DFT results

PBEsol+DMFT run on RuIrCo3 in Imm2, (010) surface, 3.5 Å film finished: Sommerfeld coefficient γ = 90.70 mJ/(mol K²)
harmonic phonons (r2SCAN+U, with PBEsol+U's Born charges) run on Mg11NiO12 in P4/mmm finished: r2SCAN+U top-to-bottom frequency ratio of the first phonon gap (1 if gapless) = 1, E_ZPE (r²SCAN+U) = 73.5 meV atom⁻¹, vibrational contribution to the entropy at T = 298 K from r2SCAN with a Hubbard U correction = 331 J/(mol K), phonon heat capacity at 298 K in the harmonic approximation (r2SCAN+U) = 442 J/(mol K)
r2SCAN run on Y4Ru3In in P4/mmm finished: ΔE_hull = 55 meV atom⁻¹, cohesive energy E_c = 5.09 eV per atom, density of states at the Fermi level = 0.54 per eV per atom, Sommerfeld parameter γ from the bare DOS at E_F = 10.24 mJ/(mol K²), density ρ = 7.58 g/cm^3
PBEsol+DMFT run on Ni2AgS4 in P2/m, at 6 GPa finished: Sommerfeld coefficient γ = 5.747 mJ/(mol K²)
PBEsol+DMFT run on CoRhAl5 in R3m finished: Sommerfeld coefficient γ = 15.526 mJ/(mol K²)
PBEsol+DMFT run on Hf4Mn in Ibam, -0.5% biaxial strain in the (001) plane finished: Sommerfeld coefficient γ = 19.180 mJ/(mol K²)
PBEsol+DMFT run on MoCo2 in Immm, biaxially strained by +3% in the (001) plane finished: Sommerfeld coefficient γ = 24.387 mJ/(mol K²)
r2SCAN run on W6Mo3Cr in P2_1/m finished: ΔE_hull = 54 meV atom⁻¹, cohesive energy E_c = 6.77 eV per atom, density of states at the Fermi level = 0.47 per eV per atom, Sommerfeld parameter γ from the bare DOS at E_F = 11.2 mJ/(mol K²), density ρ = 15.55 g/cm^3, formation energy with SOC = 0.056 eV per atom
PBEsol+DMFT run on Nb3CN2 in Amm2 finished: Sommerfeld coefficient γ = 3.438 mJ/(mol K²)
r2SCAN run on Sr3Ga3N5 in P-1 finished: phonon contribution to the entropy (T = 50 K) = 21 J/(mol K), phonon contribution to the entropy (T = 100 K) = 74 J/(mol K), phonon contribution to the entropy (T = 200 K) = 177 J/(mol K), phonon contribution to the entropy (T = 298 K) = 258 J/(mol K), phonon contribution to the entropy (T = 600 K) = 429 J/(mol K), phonon contribution to the entropy (T = 1000 K) = 564 J/(mol K)
r2SCAN run on BaZn2Si2 in I4/mmm finished: C_V,m at 50 K = 38.5 J/(mol K), C_V,m at 100 K = 79.0 J/(mol K), C_V,m at 200 K = 108.5 J/(mol K), C_V,m at 298 K = 116.5 J/(mol K), C_V,m at 600 K = 122.5 J/(mol K), C_V,m at 1000 K = 124.0 J/(mol K)
r2SCAN run on LaZn4Ge3 in P4/mmm finished: ΔE_hull = 66 meV atom⁻¹, cohesive energy E_c = 2.98 eV per atom, density of states at the Fermi level = 0.22 per eV per atom, Sommerfeld parameter γ from the bare DOS at E_F = 4.08 mJ/(mol K²), density ρ = 6.76 g/cm^3
PBEsol+DMFT run on MAX-phase V2GaC, biaxially strained by +3% in the (0001) plane finished: Sommerfeld coefficient γ = 6.608 mJ/(mol K²)
r2SCAN+U run on MnGaTaO6 in P4_2nm finished: C_V,m at 50 K = 17.1 J/(mol K), C_V,m at 100 K = 55.8 J/(mol K), C_V,m at 200 K = 124.2 J/(mol K), C_V,m at 298 K = 163.8 J/(mol K), C_V,m at 600 K = 205.2 J/(mol K), C_V,m at 1000 K = 216.9 J/(mol K)
r2SCAN run on rhombohedral yttrium oxyfluoride (YOF) finished: C_V,m at 50 K = 7.2 J/(mol K), C_V,m at 100 K = 25.8 J/(mol K), C_V,m at 200 K = 50.7 J/(mol K), C_V,m at 298 K = 61.8 J/(mol K), C_V,m at 600 K = 71.1 J/(mol K), C_V,m at 1000 K = 73.5 J/(mol K)
PBEsol+DMFT run on FeCo3B4 in Pm, -1.5% uniaxial strain parallel to [010] finished: Sommerfeld coefficient γ = 29.416 mJ/(mol K²)
r2SCAN run on Np2TcIr3P4 in P-4m2 finished: ΔE_hull = 0.0 meV atom⁻¹, cohesive energy E_c = 6.03 eV per atom, density of states at the Fermi level = 0.35 per eV per atom, Sommerfeld parameter γ from the bare DOS at E_F = 8.3 mJ/(mol K²), density ρ = 12.86 g/cm^3, formation energy with SOC = -1.006 eV per atom
r2SCAN run on ordered Hf0.5Zr0.5Nb7 in Cmmm finished: ΔE_hull = 41 meV atom⁻¹, cohesive energy E_c = 6.34 eV per atom, density of states at the Fermi level = 1.41 per eV per atom, Sommerfeld parameter γ from the bare DOS at E_F = 26.56 mJ/(mol K²), density ρ = 8.79 g/cm^3, formation energy with SOC = 0.038 eV per atom
PBEsol+DMFT run on CrCo5 in Cmmm finished: Sommerfeld coefficient γ = 36.594 mJ/(mol K²)
r2SCAN+rVV10 run on amorphous Ge0.2Te0.32Se0.48 (remark: a learned potential made the glass) finished: vibrational entropy at 300 K = 5.30 k_B per atom, zero-point vibrational energy = 24.3 meV atom⁻¹
r2SCAN run on BaCa2LaAu4 in R-3m finished: ΔE_hull = 51 meV atom⁻¹, cohesive energy E_c = 3.78 eV per atom, density of states at the Fermi level = 0.56 per eV per atom, Sommerfeld parameter γ from the bare DOS at E_F = 10.56 mJ/(mol K²), density ρ = 8.73 g/cm^3, formation energy with SOC = -0.801 eV per atom
PBEsol+DMFT run on CrMo3B4 in Cm finished: Sommerfeld coefficient γ = 12.808 mJ/(mol K²)
r2SCAN run on μ-Ta6Fe7 finished: ΔE_hull = 0.0 meV atom⁻¹, cohesive energy E_c = 6.28 eV per atom, density of states at the Fermi level = 0.78 per eV per atom, Sommerfeld parameter γ from the bare DOS at E_F = 23.8 mJ/(mol K²), density ρ = 13.21 g/cm^3, formation energy with SOC = -0.100 eV per atom
r2SCAN run on Mg3AuAl3Ge2 in P-62m finished: ΔE_hull = 32 meV atom⁻¹, cohesive energy E_c = 3.32 eV per atom, density of states at the Fermi level = 0.21 per eV per atom, Sommerfeld parameter γ from the bare DOS at E_F = 4.32 mJ/(mol K²), density ρ = 5.11 g/cm^3, formation energy with SOC = -0.323 eV per atom